Simulation summary

Cu2 La4 O1 (space group I4/mmm, #139) by DFT (PBEsol) => lowest q = 0 optical phonon frequency ν_opt (minus sign if imaginary) 46.69 cm⁻¹
ordered Hf0.25Zr0.75O2 (space group P-1, #2) by r2SCAN meta-GGA => D_calc 6.85 g/cm³, energy relative to competing phases 1 meV/atom, E_coh 7.60 eV per atom
Cl3 Eu5 O10 Se2 (space group C2/m, #12) by r2SCAN meta-GGA => absolute difference between majority- and minority-spin VBM energies 0.81 eV, absolute difference between majority- and minority-spin CBM energies 3.79 eV
gallium nitride/a-P0.8Hf0.2O2.4 interface by dielectric-dependent PBE0 (remark: a learned potential made the glass) => calculated insulator band gap 9.092 eV